CaCl$_2$(010) (Pnnm)/MgI$_2$(0001) (P$\bar{3}$m1) heterostructure by r2SCAN+rVV10 with HSE06 band edges => valence offset (film less substrate) -1.96 eV, conduction offset (film less substrate) 0.95 eV